Computed values

1. Mg₂HgZnTe₄ (No. 8): DSH theoretical smallest direct gap 2.059 eV